Simulation summary

* CaMgIn2O5 (Cmcm): DFT-r2SCAN total magnetic moment 0.00 μB per formula unit
* Hf2VS3Se3 (R3): r²SCAN+rVV10+SOC (remark: another spin order may be lower) net magnetic moment per formula unit 1.09 μB
* Zn5Te4S (Imm2): r²SCAN+rVV10 magnetic moment per formula unit 0.00 μB
* vanadium molybdenum aluminum carbide (V3MoAl2C2) (P6_3/mmc): DFT-r2SCAN net magnetic moment 0.00 μB per formula unit
* Cr2PBi (P-6m2): r²SCAN+rVV10 (remark: another spin order may be lower) total magnetic moment per formula unit 6.58 μB
* HgPb3 intermetallic (P4/mmm): r²SCAN+rVV10 magnetic moment 0.00 μB per formula unit
* pyrochlore Sc2Mn2O7: DFT-r2SCAN (remark: the magnetic order is undecided) total magnetic moment 6.00 μB/formula unit
* Y3NiPd (C2/m): DFT-r2SCAN magnetic moment 0.46 μB per formula unit
* Cu2MnGeS4 (Pmn21): DFT-HSE06 net magnetic moment per formula unit 0.00 μB
* Co4Ti3Mn intermetallic (Im-3m): WC total spin moment 6.41 μB/formula unit
* magnesium beryllium telluride (MgBeTe2) (Pna2_1): DFT-r2SCAN total magnetic moment 0.00 μB/formula unit
* chalcopyrite SnZnAs2: DFT-HSE06 net moment per formula unit 0.00 μB